{"compound": "ScSbO2", "space_group": "R-3m, No. 166", "method": "r²SCAN", "unit cell volume (hexagonal axes, Z = 3) [Å³]": 181.7}
{"compound": "BiPb2Ba3O9", "space_group": "P-1, No. 2", "method": "r²SCAN", "conventional cell volume (Z = 2) [Å³]": 481.2, "volume per atom [Å³]": 16.04}
{"compound": "AlW2V3", "space_group": "P4/mmm, No. 123", "method": "HISS", "unit cell volume (6 atoms) [Å³]": 84.81}
{"compound": "YB6 (yttrium hexaboride)", "space_group": "Pm-3m, No. 221", "method": "DFT-LDA", "unit cell volume (Z = 1) [Å³]": 66.17}
{"compound": "C5H5BF3NO", "space_group": "P-1, No. 2", "method": "r²SCAN+rVV10", "cell volume V (32 atoms) [Å³]": 302.7}
{"compound": "NbZrCN", "space_group": "R3m, No. 160", "method": "GGA-PBEsol", "cell volume V (hexagonal axes, Z = 3) [Å³]": 137.7}
{"compound": "SmAsO4", "space_group": "I41/a", "method": "GGA-PBEsol", "volume of the unit cell (Z = 4) [Å³]": 291.7}
{"compound": "YCaO2Cl", "space_group": "C2/m, No. 12", "method": "r²SCAN", "unit cell volume (Z = 4) [Å³]": 378.0, "volume per atom [Å³]": 18.90}
{"compound": "Au2BaSe4", "space_group": "I4_1/a, No. 88", "method": "MACE-MPA-0 (machine-learned potential)", "remark": "doubtful: it relaxed to a cell whose proportions differ from the given one's by over 8%", "unit cell volume (28 atoms) [Å³]": 824.8}
{"compound": "In3PtCe", "space_group": "I4mm, No. 107", "method": "MACE-MPA-0 (machine-learned potential)", "volume of the unit cell [Å³]": 247.3, "number of atoms in the cell": 10}
{"compound": "Gd2CaTe4", "space_group": "P2/m, No. 10", "method": "r²SCAN", "volume of the unit cell [Å³]": 248.6, "number of formula units Z": 1}
{"compound": "IrFe6Hf", "space_group": "P4/mmm, No. 123", "method": "r²SCAN", "volume of the conventional unit cell [Å³]": 105.4, "number of formula units Z": 1, "volume per atom [Å³]": 13.18}
{"compound": "Nowotny–Juza lithium zinc phosphide", "method": "r²SCAN+rVV10", "volume of the unit cell (Z = 4) [Å³]": 184.0}
{"compound": "Pd8Si2S", "space_group": "C2/m, No. 12", "method": "r²SCAN", "conventional cell volume [Å³]": 321.6, "number of atoms in the cell": 22}
{"compound": "HfMgN2", "space_group": "R-3m, No. 166", "method": "r²SCAN+rVV10", "unit cell volume (hexagonal axes) [Å³]": 133.7, "number of atoms in the cell": 12}
{"compound": "HfZrO4", "space_group": "P21", "method": "MACE-MPA-0 (machine-learned potential)", "cell volume (12 atoms) [Å³]": 144.4}